Simulation summary

A N-on-O substitution in Ca₂PdO₄ (Pbam, #55) (4g position (0.21, 0.05, 0), host decomposition products as atomic reservoirs) was studied in r2SCAN with HSE06 band edges, where its formation energy with Fermi level in mid gap equals 3.96 eV.
Within r2SCAN with HSE06 band edges, a N-on-Se substitution in hexagonal zinc monoselenide (defect formation energy minimized over growth conditions) is found to have a formation energy with Fermi level in mid gap of 1.67 eV.
A Sb-on-Te substitution in RhGeTe₃ (R3̄, #148) (defect formation energy minimized over growth conditions) was studied in r2SCAN+rVV10 with HSE06 band edges, where its formation energy with Fermi level in mid gap equals 1.00 eV.
Within r2SCAN with HSE06 band edges, a Mg self-interstitial in ordered Mg₀.₅Hg₀.₅O (R3̄m, #166) (assuming phase equilibrium with the bulk decomposition products) is found to have a formation energy with Fermi level in mid gap of 4.15 eV.
Within r2SCAN with HSE06 band edges, a La monovacancy in lanthanum pyrosilicate (La₂Si₂O₇) (P1, #1) (lattice site 1a (0.06 0.53 0.48), growth environment most favourable for its incorporation) is found to have a formation energy with Fermi level in mid gap of 0.83 eV.
Within r2SCAN with HSE06 band edges, a Si-on-B substitution in Bi(BF₄)₃ (P6₃/m, #176) (defect formation energy minimized over growth conditions) (remark: further charges may be stable) is found to have a formation energy with Fermi level in mid gap of -0.18 eV.
Within r2SCAN+rVV10 with HSE06 band edges, a N-on-Te substitution in ordered Hg₀.₂₅Zn₀.₇₅Te (Pmn2₁, #31) (4b site (0.24, 0.66, 0.36), under growth conditions most favorable to the defect) is found to have a formation energy with Fermi level in mid gap of 2.70 eV.
Interstitial O in LiBO2 (I-42d) (in the growth that favours it most) was studied in r2SCAN with HSE06 band edges, where its formation energy with Fermi level in mid gap equals 4.45 eV.
Within r2SCAN+rVV10 with HSE06 band edges, a Te antisite on the Sb site in CdInSbTe (R3m, #160) (defect formation energy minimized over growth conditions) is found to have a formation energy with Fermi level in mid gap of 0.09 eV.
Within r2SCAN+rVV10 with HSE06 band edges, a Rb monovacancy in Cs₂RbInP₂ (Ibam, #72) (defect formation energy minimized over growth conditions) is found to have a formation energy with Fermi level in mid gap of 0.55 eV.
Within r2SCAN with HSE06 band edges, H in an interstitial position in wurtzite zinc monosulfide (defect formation energy minimized over growth conditions) is found to have a formation energy with Fermi level in mid gap of 2.12 eV.
A N-on-Se substitution in YCuSe₂ (C2/m, #12) (4i, frac. coords. 0.38 0 0.71, growth conditions minimizing the defect's E_form) was studied in r2SCAN with HSE06 band edges, where its formation energy with Fermi level in mid gap equals 2.09 eV.
A Li-on-Mg substitution in magnesium thioaluminate (MgAl₂S₄) (R3̄m, #166) (defect formation energy minimized over growth conditions) was studied in r2SCAN+rVV10 with HSE06 band edges, where its formation energy with Fermi level in mid gap equals 0.74 eV.
Within r2SCAN+rVV10 with HSE06 band edges, a Dy-on-Ag substitution in AgIn₂SbTe₂ (Cmc2₁, #36) (defect formation energy minimized over growth conditions) (remark: further charges may be stable) is found to have a formation energy with Fermi level in mid gap of 1.87 eV.
Within r2SCAN with HSE06 band edges, a Co-on-Mg substitution in Ca₂MgO₃ (P3̄m1, #164) (defect formation energy minimized over growth conditions) is found to have a formation energy with Fermi level in mid gap of 0.03 eV.
An In antisite on the Sc site in ScInF₄ (C2/c, #15) (defect formation energy minimized over growth conditions) was studied in r2SCAN with HSE06 band edges (remark: further charges may be stable), where its formation energy with Fermi level in mid gap equals -0.03 eV.